DFT results

Ca3PBr3 (space group P21/m) by r2SCAN+rVV10 → dNN(Ca–P) 2.79 Å, dNN(Ca–Br) 2.88 Å
Sr3PaPu2N6 (space group C2/m) by r2SCAN → dNN(Pa–N) 2.33 Å, dNN(Pu–N) 2.42 Å, dNN(Sr–N) 2.69 Å
rhombohedral Ba3Sr2Mg2 (space group R-3m, rhombohedral) by r2SCAN → dNN(Ba–Mg) 3.62 Å, dNN(Sr–Mg) 3.73 Å
tetragonal GaRh2O6 (space group P42/mnm, tetragonal) by r2SCAN → dNN(Rh–O) 1.93 Å, dNN(Ga–O) 1.95 Å
monoclinic C2H6O6S2Zn (space group Cc, monoclinic) by r2SCAN+rVV10 → dNN(H–O) 0.99 Å, dNN(H–C) 1.09 Å, dNN(O–S) 1.53 Å, dNN(Zn–O) 2.00 Å
monoclinic KMgZnCl5 (space group C2/c, monoclinic) by r2SCAN+rVV10 → dNN(Zn–Cl) 2.26 Å, dNN(Mg–Cl) 2.40 Å, dNN(K–Cl) 3.06 Å
tetragonal Y5Mg3 (space group P4/mmm, tetragonal) by r2SCAN → dNN(Y–Mg) 3.30 Å
orthorhombic LaRuGe2 (space group Pnma, orthorhombic) by r2SCAN → dNN(Ru–Ge) 2.41 Å, dNN(La–Ge) 3.10 Å
triclinic C30H24CoN8O10 (space group P-1, triclinic) by r2SCAN+rVV10 → shortest C–C distance 1.36 Å, dNN(Co–O) 1.90 Å
orthorhombic CsCuHgSe2 (space group Cmme, orthorhombic) by r2SCAN+rVV10 → dNN(Cu–Se) 2.25 Å, dNN(Hg–Se) 2.73 Å, dNN(Cs–Se) 3.63 Å
hexagonal MgPt2B (space group P6222, hexagonal) by r2SCAN → dNN(Pt–B) 2.04 Å, dNN(Mg–B) 2.90 Å
monoclinic CuPdBr6 (space group C2/m, monoclinic) by r2SCAN+rVV10 → dNN(Cu–Br) 2.44 Å, dNN(Pd–Br) 2.48 Å